Ta₂NiBe₃ (space group R-3m); r²SCAN; total magnetic moment 1.43 μB/formula unit
Ti₄CoAg₃ (space group P4/mmm); r²SCAN+rVV10 (remark: another spin order may be lower); total magnetic moment 4.28 μB/formula unit
Mg₄Sc₅In₃S₁₆ (space group R-3m); r²SCAN+rVV10; total magnetic moment 0.00 μB/formula unit
R-phase BiFeO₃; r²SCAN (remark: not the ground state); total magnetic moment 5.01 μB/formula unit
BiSbO₄ (space group Pnna); HSE; total magnetic moment 0.00 μB/formula unit
MnFe₄Co₄Ni (space group P4mm); r²SCAN (remark: another spin order may be lower); total magnetic moment 21.17 μB/formula unit
Ca₂Pb₃O₈ (space group C2/m); r²SCAN; total magnetic moment 0.00 μB/formula unit
Rb₃Hg₄Bi₂ (space group C2/m); GGA-PBEsol; total magnetic moment 0.00 μB/formula unit
Mn₂Fe₃ (space group Fmmm); GGA-PBEsol (remark: another spin order may be lower); total magnetic moment 7.91 μB/formula unit
LiSi₂As₃ (space group Cmc2₁); DFT-LDA; total magnetic moment 0.00 μB/formula unit
Mg₂In₇ (space group C2/m); r²SCAN; total magnetic moment 0.00 μB/formula unit
CoNiAl₂ (space group P4/mmm); HSE; total magnetic moment 1.35 μB/formula unit
CuInGe₂P₄ (space group I-4); r²SCAN+rVV10; total magnetic moment 0.00 μB/formula unit
CdZn₃O₄ (space group R3m); r²SCAN+rVV10; total magnetic moment 0.00 μB/formula unit
Tm₃S₄ (space group Cmmm); r²SCAN (remark: 4f moments left out); total magnetic moment 0.00 μB/formula unit
Ba₂NiMnO₆ (space group Fm-3m); r²SCAN+U; total magnetic moment 3.0 μB/formula unit